Simulation summary

crystal & space group & functional & colour CIELAB (L*) & colour CIELAB (a*) & colour CIELAB (b*) & colour CIELAB (C*) \\
\hline
Ba2BiCuO6 & I4/mmm & r2SCAN & 60 & 3 & 17 & 17 \\
YW2Si2C & P4/mmm & r2SCAN & 79 & -4 & 6 & 7 \\
rhombohedral Mg12Ga6Sn & R-3 & r2SCAN & 93 & 0.00 & 0.00 & 0.00 \\
La2YPt2AgIn3 & Amm2 & r2SCAN & 77 & 1 & 3 & 3 \\
monoclinic La5B2O2N4 & C2/m & r2SCAN & 43 & 11 & -8 & 13 \\
YAu2Zn2Ga2 & R-3m & r2SCAN & 76 & 4 & 2 & 4 \\
tetragonal CaCoBN & P4/nmm & r2SCAN & 68 & -1 & 2 & 3 \\
tetragonal Mg2WIr5B2 & P4/mbm & r2SCAN & 74 & 2 & -1 & 2 \\
trigonal SrAl(PO4)2 & P-3m1 & r2SCAN & 21 & -1 & 6 & 7 \\
Mg2HfRh4Ga & P4/mmm & r2SCAN & 77 & 1 & 2 & 2 \\
FeSn2 & I4/mcm & r2SCAN & 84 & 1 & -3 & 3 \\
cubic HfTiRu2 & Fm-3m & r2SCAN & 79 & 0.00 & 1 & 1 \\